* FeV₁₁B₈ (space group P2/m, No. 10): r2SCAN ΔE_hull 18 meV atom⁻¹, atomisation energy per atom 6.04 eV atom⁻¹, electronic DOS g(EF) 0.36 per eV per atom, band value of the electronic specific heat coefficient 16.8 mJ/(mol K²), calculated density 6.03 g/cm3
* SmNiGe (space group Pnma): r2SCAN ΔE_hull 13 meV atom⁻¹, electronic DOS g(EF) 0.72 per eV per atom, band value of the electronic specific heat coefficient 5.10 mJ/(mol K²), calculated density 8.46 g/cm3
* Zn₃Ag₄MgSr₂ (space group P-4m2, No. 115): r2SCAN ΔE_hull 51 meV atom⁻¹, atomisation energy per atom 2.33 eV atom⁻¹, electronic DOS g(EF) 0.44 per eV per atom, band value of the electronic specific heat coefficient 10.5 mJ/(mol K²), calculated density 6.15 g/cm3
* monoclinic Cr3Se4 (space group C2/m): r2SCAN ΔE_hull 0.0 meV atom⁻¹, atomisation energy per atom 3.77 eV atom⁻¹, electronic DOS g(EF) 0.27 per eV per atom, band value of the electronic specific heat coefficient 4.41 mJ/(mol K²), calculated density 5.59 g/cm3 [experiment: density = 5.818 g/cm³ (monoclinic, NiAs-related, X-ray density, X-ray diffraction)]
* Zr₄Hf₃P₈ (space group C2/m, No. 12): r2SCAN ΔE_hull 49 meV atom⁻¹, atomisation energy per atom 5.97 eV atom⁻¹, electronic DOS g(EF) 0.36 per eV per atom, band value of the electronic specific heat coefficient 12.8 mJ/(mol K²), calculated density 6.62 g/cm3, formation enthalpy with spin-orbit coupling -1.368 eV atom⁻¹
* In₃AgTi₁₂ (space group P4/mmm, No. 123): r2SCAN ΔE_hull 32 meV atom⁻¹, atomisation energy per atom 4.27 eV atom⁻¹, electronic DOS g(EF) 0.59 per eV per atom, band value of the electronic specific heat coefficient 22.1 mJ/(mol K²), calculated density 5.81 g/cm3
* PdNiFe₂ (space group P4/mmm, No. 123): r2SCAN ΔE_hull 28 meV atom⁻¹, atomisation energy per atom 4.61 eV atom⁻¹, electronic DOS g(EF) 0.62 per eV per atom, band value of the electronic specific heat coefficient 5.88 mJ/(mol K²), calculated density 9.22 g/cm3
* Pb₃KCs₄F₁₂ (space group Im-3m, No. 229): r2SCAN ΔE_hull 36 meV atom⁻¹, atomisation energy per atom 3.82 eV atom⁻¹, electronic DOS g(EF) 0.27 per eV per atom, band value of the electronic specific heat coefficient 12.8 mJ/(mol K²), calculated density 5.38 g/cm3, formation enthalpy with spin-orbit coupling -2.638 eV atom⁻¹